{"formula": "F4̄3m ZnS(100)/I4₁/a SrZnF₄(001) interface", "xc": "r²SCAN+rVV10", "ideal work of separation [J m⁻²]": 0.949, "shortest distance across the interface [angstrom]": 2.10, "interface dipole (ID) [eV]": 1.05}
{"formula": "ScInBr4", "sg": "C2/m", "xc": "r²SCAN+rVV10 shifted to the HSE06 gap", "n(0)": 2.15, "ε_inf": 4.61, "refractive index n (λ = 589 nm)": 2.29, "long-wavelength Δn": 0.249, "birefringence at a wavelength of 589 nm": 0.367, "photon energy at which the direct absorption coefficient reaches 1 μm⁻¹ [eV]": 2.99}
{"formula": "4H-SiC", "sg": "P63mc", "case": "Ta on Si's site, site 2a at 0 0 0", "xc": "r²SCAN with HSE06 band edges", "remark": "further charges may be stable", "number of unpaired electrons (q = +1)": 0.00, "number of unpaired electrons (q = 0)": 1}
{"formula": "cobalt iron rhodium oxide CoFeRhO₄", "sg": "P4₁22, #91", "xc": "r²SCAN+U", "3d-projected electron count per Co site in the occupied bands": 7.2, "DOS-weighted average of E − E_VBM over occupied Co 3d states [eV]": -3.49, "3d-projected electron count per Fe site in the occupied bands": 5.7, "DOS-weighted average of E − E_VBM over occupied Fe 3d states [eV]": -6.75, "4d-projected electron count per Rh site in the occupied bands": 7.3, "DOS-weighted average of E − E_VBM over occupied Rh 4d states [eV]": -2.41}
{"formula": "intermetallic La₂Pt₂Cu", "sg": "C2/m, #12", "xc": "r2SCAN", "bandwidth of hyperbolic dispersion [eV]": 0.00, "average interband dielectric loss factor ε″ over the 800–2500 nm band": 36}
{"formula": "thallium scandium sulfide TlScS₂", "sg": "P6₃/mmc, #194", "xc": "Boltzmann equation in r²SCAN", "relative coherence contribution to the lattice thermal conductivity at 300 K (BTE, r2SCAN) [%]": 6.04, "max-to-min anisotropy ratio of the phonon thermal conductivity at 300 K from r²SCAN BTE calculations": 2.66, "worst-direction phonon thermal conductivity k_ph at 300 K (Boltzmann transport, r2SCAN) [W/(m K)]": 1.09, "average relative linewidth ⟨Γ/ω⟩ at 300 K from the r2SCAN phonon Boltzmann equation [%]": 5.52, "average lattice thermal conductivity at 300 K (r2SCAN) [W/(m K)]": 2.3}
{"formula": "CuBO₂", "sg": "I4̄2d, #122", "case": "(102) surface", "xc": "r²SCAN+U", "VBM depth below vacuum [eV]": 5.2}
{"formula": "CuH₂C₁₀O₄F₁₂", "sg": "P1̄, #2", "xc": "r²SCAN+rVV10", "minimum H–C interatomic distance [angstrom]": 1.08, "minimum C–O interatomic distance [angstrom]": 1.26, "minimum C–F interatomic distance [angstrom]": 1.33, "minimum Cu–O interatomic distance [angstrom]": 1.91}
{"formula": "calcium indium ruthenium oxide Ca₂InRuO₆", "sg": "P2₁/c, #14", "xc": "r²SCAN and HSE06", "ε_inf": 5.11, "ionic dielectric constant": 15.1, "refractive index": 2.26, "double refraction": 0.050, "sub-bandgap reflectance": 0.149, "electronic contribution to the polarizability [Å³ per formula unit]": 16.7}
{"formula": "Cu₂Y₂O₂SeS", "sg": "Imma, #74", "xc": "PBEsol", "bulk modulus [GPa]": 96}
{"formula": "hafnium molybdenum nickel germanide HfMoNi₂Ge₄", "sg": "P4mm, #99", "xc": "PET-OMat-S (machine-learned potential)", "minimum optical phonon frequency ω_min at the Γ point (imaginary modes negative) [cm-1]": 85.01}
{"formula": "intermetallic Ti₁₂NbSn₃", "sg": "Pmmm, #47", "xc": "r2SCAN", "5p-projected electron count per Sn site in the occupied bands": 3.4, "band center ε_5p − E_F of occupied Sn states [eV]": -3.03}
{"formula": "La6Ni3Sn14", "sg": "Pmm2", "case": "119Sn Mössbauer spectrum", "xc": "r2SCAN", "average isomer shift relative to CaSnO₃ or SnO₂ [mm/s]": 2.14}
{"formula": "Cd3HgS2Se2", "sg": "R3m", "case": "+2% biaxial strain in the (10-10) plane", "xc": "PBEsol", "V/N [Å³ per atom]": 27}
{"formula": "K5TcO6", "sg": "C2/m", "xc": "r2SCAN", "m*_DOS (electrons) [m0]": 3.9, "conduction-band effective DOS at 300 K [cm⁻³]": 2e+20, "CB1–CB2 separation [eV]": 0.06, "effective mass of a hole (m*_h) [m0]": 10, "hole DOS effective mass [m0]": 19, "effective density of states for holes at T = 300 K [cm⁻³]": 2.2e+21}
{"formula": "ε-Sn₂Au", "case": "(100) surface, terminated by Sn over Sn and Au", "xc": "r2SCAN", "scalar surface stress ½ Tr f (positive if tensile) [N/m]": -0.3}